Calculated properties

crystal & space group & functional & remark & result \\
\hline
Pd₃Ni₃Mg₂N₂ & P4mm, No. 99 & MACE-MPA-0 (machine-learned potential) & doubtful: it relaxed to a cell whose proportions differ from the given one's by over 8% & volume of the unit cell 129.2 Å³; number of atoms in the cell 10; volume per atom 12.92 Å³ \\
Ba₂LaCuInO₇ & I4mm, No. 107 & r2SCAN & - & volume of the unit cell (Z = 2) 347.3 Å³ \\
W₂TiB₂ & P4/mbm, No. 127 & SevenNet-0 (machine-learned potential) & - & volume of the unit cell 113.6 Å³; number of formula units Z 2 \\
half-Heusler ScNiSb & F-43m, No. 216 & PBEsol & - & volume of the unit cell 219.9 Å³; number of atoms in the cell 12 \\
RbNa2AuO2 & Pnnm & r2SCAN & - & volume of the unit cell (12 atoms) 225.5 Å³; volume per atom 18.79 Å³ \\
ScB₄N₅ & Imm2, No. 44 & LDA & - & volume of the unit cell (20 atoms) 139.1 Å³; volume per atom 6.957 Å³ \\
LiAg₄Zn₄ & I4/mmm, No. 139 & MACE-MPA-0 (machine-learned potential) & - & volume of the unit cell (18 atoms) 285.9 Å³ \\
Rh₄Cu & I4/m, No. 87 & r2SCAN & - & volume of the unit cell 133.5 Å³; number of formula units Z 2 \\
Zn5HgSe6 & P1 & rev-vdW-DF2 & - & volume of the unit cell 261.6 Å³; number of formula units Z 1 \\
MgP₄ & P2₁/c, No. 14 & r2SCAN & - & volume of the unit cell (10 atoms) 197.4 Å³ \\
CaCuRhF₆ & P4₂nm, No. 102 & r2SCAN & - & volume of the unit cell 241.4 Å³; number of atoms in the cell 18 \\
Mn₃Co₂Ga & Cmmm, No. 65 & r2SCAN & - & volume of the unit cell 150.2 Å³; number of atoms in the cell 12; volume per atom 12.52 Å³ \\